Compound & Space group & Case & Theory & Remark & Result \\
\hline
MgPtIn4 & I4/mcm & Al substituting for Pt, 1 in 4 & r2SCAN+rVV10 & - & ΔE_sub 2.13 eV \\
Ba2Nb2O7 & C2/m & - & DFT (r2SCAN) & - & vibrational frequency with the highest IR intensity 726 cm^-1; intensity of the strongest infrared line 2716 km/mol; combined IR intensity of all vibrational modes 9285 km/mol; max. polar LO freq. 904 cm^-1 \\
Fm-3m Au(111) on R3m KBrO3(11-20) & - & - & r2SCAN+rVV10 with HSE06 band edges & this method failed a lab check: a barrier's change between two metals on one substrate & Schottky barrier to the conduction band 2.23 eV; Schottky barrier to the valence band 2.56 eV \\
Nb6Mo3PtIn2 & P42/mmc & - & DFT (r2SCAN) & - & B0 194 GPa \\
Sr2BiGaS5 & Cmc2_1 & - & r2SCAN+rVV10 & - & me* (DOS) 0.41 m0; 300 K effective density of conduction-band states NC 6.7e+18 cm^-3; energy separation between the two lowest conduction bands 0.46 eV; effective hole mass 0.98 m0; hole density-of-states effective mass 1.5 m0; VB effective density of states at 300 K 4.7e+19 cm^-3 \\
NaAu2Sb2 & C2/m & - & r2SCAN+rVV10 & - & DOS at the Fermi level 0.21 per eV per atom \\
NaAgF4 & I4/mcm & - & r2SCANh & - & E_form -1.88 eV atom⁻¹ \\
ordered ZnTe0.25Se0.75 & P-43m & - & r2SCAN+rVV10 & - & heat capacity per unit mass at 300 K 0.305 J g⁻¹ K⁻¹ \\
Ti2Pt2Au & P4/mbm & - & DFT (r2SCAN) & - & DOS at the Fermi level 0.70 per eV per atom \\
HfTi8 & I4/mmm & - & DFT (r2SCAN) & - & ρ × λ (worst axis) 8.01 ×10⁻¹⁶ Ω m² \\
Ag2HgSnS4 & I-42m & +0.5% uniaxial strain parallel to [001] & DFT (r2SCAN) & - & lowest Γ-point phonon frequency excluding acoustic modes (imaginary reported as negative) 23.57 cm^-1 \\
Ca3CuNi2N3 & Cccm & double counting: fixed, bands: pbesol, kelvin: 600 & PBEsol+DMFT at 600 K with a fixed double counting & - & magnetic-ion contribution to the states at the poorer edge of the DMFT gap (0 if there is no gap or a wide band sets it) 0.00 % \\
Ba2La2Ag2SeS5 & Cm & lattice fixed to that of Sr2La2Ag2SeS5 & DD-r2SCANH+SOC & - & computed bandgap 2.25 eV \\
HgZn7S6Se2 & P3m1 & - & DFT (PBEsol) & - & B0 71 GPa \\
CaMg3O4 & Pmmm & at a temperature of 600 K & DFT (r2SCAN) & - & 50% quantile of the κL-weighted phonon frequency distribution 112 cm^-1; 90% quantile of the κL-weighted phonon frequency distribution 391 cm^-1 \\
Nd5CoTe2 & I4/mcm & - & DFT (r2SCAN) & - & E_form -0.77 eV atom⁻¹ \\